Calculated properties

Task: estimate the DFT (PBEsol) result for rhombohedral ordered SnS0.4Se0.4Te0.2 [R3m].
Answer: mean atomic volume 26 Å^3/atom

Q: What does DFT (r2SCAN) give for trigonal Cu2EuSb2Yb [P-3m1]?
A: The mean atomic volume is 23 Å^3/atom.

Task: estimate the r2SCAN+rVV10 result for monoclinic CaLa5S6 [C2/m].
Answer: mean atomic volume 25 Å^3/atom

Q: What does DFT (r2SCAN) give for Mg2Cd14TeS15 [P4/mmm]?
A: The mean atomic volume is 21 Å^3/atom.